First-principles data

At the DFT-r2SCAN level, Cl15 Ni1 Zr6 (Im-3m) shows a mean Ni spin magnetic moment including the spin polarization it induces of 0.96 μB. According to r2SCAN+rVV10, Mn2PtSe6 (C2/m) has a mean Mn spin magnetic moment including the spin polarization it induces of 3 μB. At the DFT-r2SCAN level, Co2 O7 Pd2 (Fd-3m) shows a mean Co spin magnetic moment including the spin polarization it induces of 1.99 μB. According to DFT-r2SCAN, PrVGe3 (P63/mmc) has a mean V spin magnetic moment including the spin polarization it induces of 1.52 μB. According to DFT-r2SCAN, Cr2 Na3 S6 Ti1 (C2/m) has a mean Cr spin magnetic moment including the spin polarization it induces of 3 μB and a mean Ti spin magnetic moment including the spin polarization it induces of 1 μB. At the r2SCAN+U level, Ba1 F6 K1 V1 (P3m1) shows a mean V spin magnetic moment including the spin polarization it induces of 2 μB. According to r2SCAN+U+rVV10, C2H6MnO6S (Fddd) has a mean Mn spin magnetic moment including the spin polarization it induces of 5 μB. According to r2SCAN+U, Eu1 Sn1 Zn1 (Pnma) has a mean Eu spin magnetic moment including the spin polarization it induces of 7.05 μB. At the DFT-r2SCAN level, Ba2 Bi1 O6 Pt1 (Fm-3m) shows a mean Pt spin magnetic moment including the spin polarization it induces of 0.52 μB. At the r2SCAN+U level, Cu1 O8 Rh3 Sr2 (Cm) shows a mean Cu spin magnetic moment including the spin polarization it induces of 1.2 μB. According to r2SCAN+U, NiTi2O5 (C2/c) has a mean Ni spin magnetic moment including the spin polarization it induces of 2 μB. At the DFT-r2SCAN level, Fe1 Mn1 Y2 (R3m) shows a mean Mn spin magnetic moment including the spin polarization it induces of 1.93 μB and a mean Fe spin magnetic moment including the spin polarization it induces of 1.38 μB. At the DFT-r2SCAN level, Co1 Nb1 Te2 (P2_1/c) shows a mean Co spin magnetic moment including the spin polarization it induces of 1.15 μB. At the DFT-r2SCAN level, Co2 In3 La3 (P-62m) (remark: With all its spins parallel, the crystal lies 35 meV per spin above this order in r2SCAN, which is far more than in the model. So its spins don't follow the model, and none of these values can be relied on) shows a mean Co spin magnetic moment including the spin polarization it induces of 1.23 μB.